Simulation summary

formula  symmetry  case  method  remark  result  measured
tetragonal IrNi<sub>2</sub>Ta  P4/mmm  -  r2SCAN  -  unscreened Drude plasma frequency ħω_p 2.86 eV; minimum unscreened plasma energy over polarizations 2.79 eV; lowest plasmon frequency 16.60 eV; solar energy absorption of an opaque layer 40 %; fraction of daylight transmitted by a 10-nm-thick film 8 %; bandwidth of hyperbolic dispersion 0.00 eV  -
usovite (Al<sub>2</sub>MgCaBa<sub>2</sub>F<sub>14</sub>)  -  free holes  HSE06 + SOC  The holes are so heavy that they may hop rather than move in bands, which the calculation assumes  Seebeck coefficient at 600 K and a carrier concentration of 1e+18 cm⁻³ 815 uV/K; Seebeck coefficient at 600 K and a carrier concentration of 1e+19 cm⁻³ 616 uV/K; Seebeck coefficient at 600 K and a carrier concentration of 1e+20 cm⁻³ 418 uV/K; Seebeck coefficient at 600 K and a carrier concentration of 1e+21 cm⁻³ 218 uV/K  -
orthorhombic Mo<sub>3</sub>V<sub>3</sub>Si<sub>2</sub>  Pmm2  -  r2SCAN  -  interband ε<sub>2</sub> averaged over 800–2500 nm 52  -
orthorhombic Ni<sub>3</sub>Dy<sub>2</sub>B<sub>6</sub>  Cmmm  -  r2SCAN  4f moments left out  fractional change in magnetic moment per fractional change in volume 4.62; bulk modulus 198 GPa  -
hexagonal LuKO<sub>2</sub>  P6<sub>3</sub>/mmc  shear strain of +6.75% between the [1-100] and [11-20] directions  HSE06  -  minimum optical phonon frequency ω<sub>min</sub> at the Γ point (imaginary modes negative) 38.81 cm^-1  -
cubic Rh<sub>4</sub>La<sub>3</sub>Si<sub>4</sub>  I-43m  -  r2SCAN  -  unscreened Drude plasma frequency ħω_p 2.12 eV; lowest plasmon frequency 14.13 eV; solar energy absorption of an opaque layer 50 %; fraction of daylight transmitted by a 10-nm-thick film 29 %; interband ε<sub>2</sub> averaged over 800–2500 nm 24  -
Ba6Ag3Au  P21/m  neutral Ba vacancy, site 2e at 0.74 0.25 0.68, Ba-rich  r2SCAN  -  ΔE<sub>f</sub> without atomic relaxation 1.49 eV; net magnetic moment change Δμ -1.2 μ_B  -
monoclinic Nb<sub>4</sub>MgNa<sub>2</sub>O<sub>8</sub>  P2/m  -  r2SCAN  -  formation energy from the elements -2.59 eV per atom  -
triclinic ordered TiGe<sub>0.25</sub>Si<sub>1.75</sub>  P-1  -  r2SCAN  -  Ti-3d N(E<sub>F</sub>) per eV per Ti atom 0.50; Ge-4s N(E<sub>F</sub>) per eV per Ge atom 0.006; Ge-4p N(E<sub>F</sub>) per eV per Ge atom 0.059; Si-3p N(E<sub>F</sub>) per eV per Si atom 0.069  -
Sr3Al2Ge2  Immm  -  r2SCAN  -  averaged Sr self-IFC 59 N/m; averaged Al self-IFC 106 N/m; averaged Ge self-IFC 84 N/m  -
rhombohedral ScAgSe<sub>2</sub>  R3m  -  r2SCAN  -  density ρ 5.42 g cm⁻³; signed distance to the hull of all other phases (positive above) 8 meV per atom; cohesive energy (E<sub>coh</sub>) 4.26 eV per atom  ScAgSe2 (orthorhombic, AgErSe2 type, P212121): density 5.33 g/cm³ (X-ray density)
Sc4Pd3Ge  R-3m  -  r2SCAN  metallic, and in good metals electrons carry most of the heat  K/μ 3.49; speed of longitudinal sound waves 4.87 km s⁻¹; transverse elastic wave velocity v<sub>t</sub> 2.22 km s⁻¹; Debye sound velocity v<sub>D</sub> 2.50 km s⁻¹; Debye characteristic temperature 283 K; minimum lattice thermal conductivity 0.75 W/(m·K)  -
1T-HfTe2  P-3m1  -  r2SCAN+rVV10  -  mean coefficient of linear thermal expansion at 1000 K 13.8 10⁻⁶/K  -
monoclinic ordered PbS<sub>0.625</sub>Se<sub>0.375</sub>  Cm  ordered Cm structure with 42% unlike-atom pairs  PET-OMat-S (machine-learned potential)  -  atomic volume 28.2 Å3/atom  -
tetragonal ZnSrAsF  P4/nmm  -  r2SCAN  -  K/μ 1.75; speed of longitudinal sound waves 4.46 km s⁻¹; transverse elastic wave velocity v<sub>t</sub> 2.54 km s⁻¹; Debye sound velocity v<sub>D</sub> 2.82 km s⁻¹; Debye characteristic temperature 314 K; minimum lattice thermal conductivity 0.74 W/(m·K)  -
orthorhombic AuCsS<sub>2</sub>  Cmcm  -  LDA  -  effective mass of electrons 0.68 m_e  -